| formula | symmetry | case | theory | remark | result | experimental value |
|---|---|---|---|---|---|---|
| Ni$_7$Pd$_3$ | C2/m | - | hybrid DFT (HSE06) | - | total magnetic moment per atom 0.7 μB/atom | - |
| ZnNi$_3$C | Pm$\bar{3}$m | - | DFT (r2SCAN) | - | color coordinate L* 75; CIELAB a* (+ red, − green) -2; CIE 1976 b* coordinate 8; chroma C* 8 | - |
| C$_{10}$H$_6$N$_2$O$_2$ | P$\bar{1}$ | - | r²SCAN+rVV10 | - | E above hull 382 meV per atom; cohesive energy (E$_{coh}$) 5.34 eV/atom; D$_{calc}$ 1.49 g/cm³ | - |
| Al$_2$Ga$_2$GeO$_8$ | C2/m | 600 K | DFT (r2SCAN) | - | size of cubic forces relative to harmonic forces in per cent for classical thermal motion 18; percentage of the inverse lifetime of heat-carrying phonons due to four-phonon collisions 10; wave-like tunneling share of κ$_L$ in percent 10 | - |
| Ni$_9$Co$_2$Cr | P4/mmm | - | DFT-PBEsol | - | electronic density of states near the Fermi level (within about 0.4 eV) 1.435 states/eV per atom; DOS spin polarization near E$_F$ -35.32 %; largest atomic spin magnetic moment 1.745 Bohr magnetons; E$_{MAE}$ (easy axis > 0) -0.002 meV per atom; magnetocrystalline anisotropy energy density (positive for an easy axis) -0.028 MJ/m³; m$_L$ (most magnetic element) 0.110 Bohr magnetons | - |
| ordered Si$_{1.5}$Ge$_{0.5}$C | Cm | - | DFT-PBEsol | - | a 17.38 Å; b lattice parameter 3.233 Å; c-axis length 5.910 Å; D$_{calc}$ 3.808 g/cm³; nearest-neighbor distance averaged over all atoms 1.971 Å; β angle of the conventional unit cell 108.2 ° | - |
| Ni$_2$Mg$_2$Ca$_5$ | Cmce | - | DFT (r2SCAN) | - | ρλ figure of merit along the worst transport axis 33.2 ×10⁻¹⁶ Ω m² | - |
| AuRbI$_2$ | R$\bar{3}$m | - | r²SCAN+rVV10 | - | first-neighbor distance r(Au–I) 2.55 Å; first-neighbor distance r(Rb–I) 3.65 Å | - |
| InP$_3$O$_9$ | Cc | - | DFT (r2SCAN) | signs depend on the cell's orientation | Pockels coefficient r$_{62}$ 0.08 pm/V; Pockels coefficient r$_{53}$ -0.08 pm/V; Pockels coefficient r$_{13}$ -0.06 pm/V; Pockels coefficient r$_{31}$ 0.04 pm/V | - |
| CoMn$_3$Sc$_2$ | Cmcm | - | DFT (r2SCAN) | - | shear elastic modulus 58.8 GPa; Young's modulus of elasticity 143 GPa; Poisson's coefficient ν 0.22; D$_{calc}$ 5.54 g/cm³; bulk modulus B 84.9 GPa; universal anisotropy index (5G_V/G$_R$ + K$_V$/K$_R$ − 6) 0.17 | - |
| ordered InTe$_{0.5}$Se$_{0.5}$ | Ima2 | - | DFT (r2SCAN) | - | volume per atom 31 A^3/atom | - |
| SnPbSTe | P1 | Se atom occupying a Te lattice site (next to 2 Pb and 4 Sn), site fraction 1/8 | AM05 | doubtful: it includes the strain energy of another functional's geometry | substitution energy -0.4 eV | - |
| LaB$_6$ | Pm$\bar{3}$m | - | DFT (r2SCAN) | - | plasma frequency ω$_p$ 5.42 eV; RMS Fermi velocity 10.0 ×10⁵ m/s; bulk resistivity × electron mean free path 17.4 ×10⁻¹⁶ Ω m² | plasma energy = 4.3 eV (single crystal, unscreened, interband contribution separated, reflectivity) |
| Pu$_3$LaCs$_2$O$_{12}$ | C2/m | - | DFT (r2SCAN) | - | E above hull 24 meV per atom; cohesive energy (E$_{coh}$) 5.47 eV/atom; D$_{calc}$ 6.73 g/cm³; ΔE$_f$ with SOC -2.827 eV/atom | - |
| Ga$_4$ZnRh$_3$Ca$_2$ | P$\bar{4}$m2 | - | DFT (r2SCAN) | - | principal EFG component V$_{zz}$ at the Ca site 1.81 ×10²¹ V/m²; EFG asymmetry parameter η at the Ca site 0.20; magnitude of the Ca quadrupole coupling constant 1.79 MHz; highest nuclear quadrupole resonance frequency of calcium 0.381 MHz; principal EFG component V$_{zz}$ at the Zn site 3.63 ×10²¹ V/m²; EFG asymmetry parameter η at the Zn site 0.00 | - |
| ScMnTlF$_6$ | P312 | - | r²SCAN with spin–orbit coupling | - | spin-only magnetisation 0.37 T | - |
| Fe$_5$MnTa$_2$B$_2$ | P4/mbm | - | DFT (r2SCAN) | - | density of states at the Fermi level with spin-orbit coupling 0.61 per eV per atom; cohesive energy per atom with spin-orbit coupling (SOC) 5.58 eV/atom | - |
| Sn$_3$Pd$_2$Ti$_3$ | P$\bar{6}$2m | - | DFT (r2SCAN) | - | principal EFG component V$_{zz}$ at the Ti site 3.79 ×10²¹ V/m²; EFG asymmetry parameter η at the Ti site 0.92; magnitude of the Ti quadrupole coupling constant 22.7 MHz; highest nuclear quadrupole resonance frequency of titanium 4.41 MHz; principal EFG component V$_{zz}$ at the Pd site -1.82 ×10²¹ V/m²; EFG asymmetry parameter η at the Pd site 0.18 | - |
| Al$_4$AuCu | P4/mmm | - | DFT (r2SCAN) | - | ρλ figure of merit along the worst transport axis 15.7 ×10⁻¹⁶ Ω m² | - |
| CuLiBa$_2$As$_2$ | Amm2 | superlattice with a 2 + 2 repeat | PET-MAD-S 1.6 (machine-learned potential) | - | bulk modulus B 35 GPa | - |
| ZrPtGa | P-62m | - | DFT (r2SCAN) | - | enthalpy of formation -1.1 eV/atom | - |
| Ni$_{13}$Eu$_3$B$_2$ | P6/mmm | - | DFT (r2SCAN) | - | total magnetic moment per atom 0.9 μB/atom | - |
| Sn$_2$CuAu$_7$Ag | Cm | -1.5% strain applied along the [100] axis | hybrid DFT (HSE06) | - | calculated E$_{gap}$ 0.0 eV | - |
| Cd4Mg3ZnS2Te6 | Cm | - | PET-OMAD-S (machine-learned potential) | - | volume per atom 30 A^3/atom | - |